monoclinic Zn(N$_3$)$_2$ (space group P2$_1$/c, No. 14) | r²SCAN and r²SCAN+rVV10 | static dielectric constant ε$_0$ 5.5
B-type Sc$_2$O$_3$ | r2SCAN meta-GGA | static dielectric constant ε$_0$ 23.3; vs experimental value: Sc2O3 (phase not stated): static permittivity 14 (single crystal, 298 K, 50 Hz to 50 kHz)
monoclinic Cs$_6$InAs$_3$ (space group P2$_1$/m, No. 11) | r²SCAN and r²SCAN+rVV10 | static dielectric constant ε$_0$ 12.8
monoclinic Lu$_4$S$_5$O$_3$ (space group Cm, No. 8) | DFT (PBEsol) | static dielectric constant ε$_0$ 15.0
hexagonal LaMg$_2$ZnP$_3$ (space group P6$_3$/mmc, No. 194) | r2SCAN meta-GGA | static dielectric constant ε$_0$ 18.1
trigonal RbNaZn$_2$Sb$_2$ (space group P$\bar{3}$m1, No. 164) | DFT (PBEsol) (remark: doubtful) | static dielectric constant ε$_0$ 20.1
monoclinic Na$_3$AgBr$_3$I (space group Cm, No. 8) | DFT (PBEsol) | static dielectric constant ε$_0$ 4.6
monoclinic PtSnO$_4$ (space group P2/m, No. 10) | r2SCAN meta-GGA | static dielectric constant ε$_0$ 11.2
rhombohedral NaCd$_2$InBr$_6$ (space group R3, No. 146) | DFT (PBEsol) | static dielectric constant ε$_0$ 14.0
hexagonal InGa$_3$Se$_4$ (space group P6$_3$mc, No. 186) | r²SCAN and r²SCAN+rVV10 | static dielectric constant ε$_0$ 9.2
β-MgSO$_4$ | r2SCAN meta-GGA | static dielectric constant ε$_0$ 8.0; vs experimental value: MgSO4 (phase not stated): static permittivity 8.2 (at 1.6 MHz)
monoclinic CaBi$_2$RuO$_6$ (space group C2, No. 5) | r²SCAN and HSE06 | static dielectric constant ε$_0$ 50.4
trigonal EuMg$_2$Bi$_2$ (space group P$\bar{3}$m1, No. 164) | PBEsol+U | static dielectric constant ε$_0$ 20.9
rhombohedral Ga$_2$Al$_3$P$_3$As$_2$ (space group R3m, No. 160), (0001)-plane biaxial strain: +1%, cell clamped out of plane | DFT (PBEsol) (remark: doubtful) | static dielectric constant ε$_0$ 12.3
BaSr2MoN4 (space group Pmn21) | r2SCAN meta-GGA | static dielectric constant ε$_0$ 11.9
rhombohedral Bi$_2$ScAlO$_6$ (space group R3, No. 146), +1.5% biaxial strain parallel to (0001) | r2SCAN meta-GGA (remark: doubtful: two programs disagree under PBEsol) | static dielectric constant ε$_0$ 37.5
rhombohedral SrSnO$_3$ (space group R$\bar{3}$, No. 148) | r2SCAN meta-GGA | static dielectric constant ε$_0$ 10.3; vs experimental value: SrSnO3 (Pnma): static permittivity 12 (ceramic)
tetragonal ZnInAlS$_4$ (space group I$\bar{4}$, No. 82) | r2SCAN meta-GGA | static dielectric constant ε$_0$ 8.3
SnSb2Se5 (space group P1) | r²SCAN and r²SCAN+rVV10 | static dielectric constant ε$_0$ 10.8
CaMn2SnO6 (space group R3) | r²SCAN+U and HSE06 | static dielectric constant ε$_0$ 14.1
monoclinic LaY$_5$N$_6$ (space group C2/m, No. 12) | r2SCAN meta-GGA | static dielectric constant ε$_0$ 272.0
TiO$_2$(B) (space group C2/m, No. 12) | r2SCAN meta-GGA | static dielectric constant ε$_0$ 29.8; vs experimental value: TiO2 (rutile, P42/mnm): static permittivity 85 (ceramic, 99.5% TiO2)
Ca2Ag3AsO6 (space group C2/m) | r2SCAN meta-GGA | static dielectric constant ε$_0$ 8.6
BaTeF6 (space group Fdd2) | r2SCAN meta-GGA | static dielectric constant ε$_0$ 7.9